Computed values

| compound | symmetry | system | theory | result |
|---|---|---|---|---|
| CdIn₂GeAs₄ | #121 | at 300 K | r²SCAN+rVV10 | lattice thermal conductivity (a) 9.9 W/(m K); lattice thermal conductivity (b) 9.9 W/(m K); lattice thermal conductivity (c) 9.3 W/(m K) |
| Zr2InN | P63/mmc | - | r2SCAN | London penetration depth without defects in r2SCAN, with any correction for spin-orbit coupling 63 nm; coherence length without defects in r2SCAN, with any correction for spin-orbit coupling 958 nm; product of λ and the phonons' mean square energy in r2SCAN, with any correction for spin-orbit coupling 359 meV²; logarithmic mean energy of the phonons that couple in r2SCAN, with any correction for spin-orbit coupling 21.0 meV |
| cerium nickel silicide (CeNi₉Si₂) | #141 | - | r2SCAN | absorption of a small sphere in water (400 to 700 nm) 15 μm²/μm³; absorption of a small sphere in water (700 to 1350 nm) 3.1 μm²/μm³ |
| C10H2N4O8Pb3 | C2/c | - | HSE06 | calculated least direct gap 4.33 eV; calculated band gap with spin-orbit coupling 4.09 eV; calculated least direct gap with spin-orbit coupling 4.23 eV |